Boltzmann equation in r2SCAN+U, with Ca's mass set to 160 run on Ca2Mn3O8 (C2/m, monoclinic), temperature: 300, mass of: Ca, mass: 160.0 (remark: without scattering by spins) finished: Tr(κph)/3 at room temperature from the phonon Boltzmann equation at the r2SCAN+U level, with one atomic species assigned a different mass = 11.58 W/m-K, lattice thermal conductivity along the most conductive direction at room temperature from the Boltzmann transport equation (r2SCAN+U, atomic mass of one element changed) = 13.70 W/m-K, lattice thermal conductivity along the least conductive direction at room temperature (BTE, r2SCAN+U, atomic mass of one element modified) = 9.71 W/m-K, lattice thermal conductivity anisotropy ratio κ_max/κ_min at room temperature (BTE, r2SCAN+U, one element's mass changed) = 1.41, average isotopically pure lattice thermal conductivity at room temperature (BTE, r2SCAN+U, atomic mass of one element modified) = 11.80 W/m-K, κL along a at room temperature (r2SCAN+U BTE, one element's mass changed) = 10.02 W/m-K